{"compound": "ordered Ba0.75Ca0.25B6", "space_group": "P4/mmm, tetragonal", "method": "r²SCAN", "real dielectric function ε1(633 nm)": 12, "dielectric loss factor ε″ at 633 nm wavelength": 1.4}